crystal  symmetry  method  result
Ga2NAs  P3m1  HSE06  unit-cell volume (Z = 2) 133.5 Å³; volume per atom 16.68 Å³
Mn2Co2RhIrAl2  P-4m2  r2SCAN  volume of the conventional unit cell (8 atoms) 101.2 Å³
Al2TaAsO8  Cmmm  PBEsol  unit cell volume 232.4 Å³; number of atoms in the cell 24
Sc4Sb3Se  Cmmm  PBEsol  unit cell volume (16 atoms) 372.2 Å³; volume per atom 23.26 Å³
RuNiAl2  Fm-3m  PBEsol  unit cell volume (16 atoms) 199.2 Å³
zinc-blende GaSb  F-43m  PBE  conventional cell volume 239.8 Å³; number of atoms in the cell 8
GaAl3N2Sb2  Cmm2  HISS  cell volume V (16 atoms) 299.0 Å³
wurtzite AlN  P63mc  r2SCAN+D3(BJ)  volume of the conventional unit cell (4 atoms) 41.22 Å³
Ca2Mn2C2N  C2/m  r2SCAN  unit cell volume (Z = 2) 181.7 Å³
HfZr2Cu  P4/mmm  r2SCAN  unit cell volume (Z = 1) 79.99 Å³
FeCo2Ni  I-4  r2SCAN  volume of the conventional unit cell (32 atoms) 352.6 Å³; volume per atom 11.02 Å³
ThAl4C4  I4  r2SCAN  cell volume (Z = 2) 225.5 Å³
C4H5BrClN3  P-1  r2SCAN+D3(BJ)  unit cell volume (28 atoms) 330.6 Å³
Cs4PrSc3P8S28  C2  HSEsol  unit cell volume 2352 Å³; number of formula units Z 2; volume per atom 26.73 Å³
CsAuC2  P4/mmm  TM  volume of the conventional unit cell (Z = 1) 114.8 Å³; volume per atom 28.71 Å³
LiZnAl3P4  Fmm2  r2SCANh  conventional cell volume (36 atoms) 676.8 Å³; volume per atom 18.80 Å³
B20 cobalt monosilicide  -  WC  unit cell volume (8 atoms) 85.42 Å³
Ag10InSn  C2/m  PET-OMat-S (machine-learned potential)  conventional cell volume 449.2 Å³; number of formula units Z 2; volume per atom 18.72 Å³
NaLi2IrCl8  P-1  r2SCAN+rVV10  volume of the conventional unit cell (12 atoms) 269.2 Å³
ZnN6  P21/c  rVV10  unit cell volume (28 atoms) 388.9 Å³
CaYB2O6  R-3  r2SCAN  cell volume (hexagonal axes) 368.5 Å³; number of formula units Z 3
tungsten trioxide  P63  HSE06  volume of the unit cell 96.76 Å³; number of atoms in the cell 8
Sc2NbSi2  P4/mbm  r2SCAN+SOC  volume of the unit cell 179.5 Å³; number of atoms in the cell 10; volume per atom 17.95 Å³
indium monoselenide  C2/m  vdW-DF-C09  unit cell volume 236.6 Å³; number of atoms in the cell 8
GaAl5P5N  P3m1  PBEsol  unit cell volume 224.5 Å³; number of atoms in the cell 12
CaCoGe2  Cmcm  r2SCAN  conventional cell volume 290.1 Å³; number of atoms in the cell 16
MgZnNI  R3m  PBE  volume of the conventional unit cell (hexagonal axes, Z = 3) 210.3 Å³; volume per atom 17.53 Å³
LiCoCl3  Cmc21  r2SCAN+D3(BJ)  unit cell volume (20 atoms) 420.4 Å³
Sr2Cd4AlInSi2  C2  HSE06  volume of the conventional unit cell (20 atoms) 482.0 Å³
tin triphosphide  R-3m  r2SCAN  cell volume V (hexagonal axes) 510.3 Å³; number of atoms in the cell 24
Cu3Au-type PtCu3  -  MEAM (force field)  unit cell volume (4 atoms) 50.87 Å³
orthorhombic palladium diselenide  -  rVV10  unit cell volume 254.3 Å³; number of atoms in the cell 12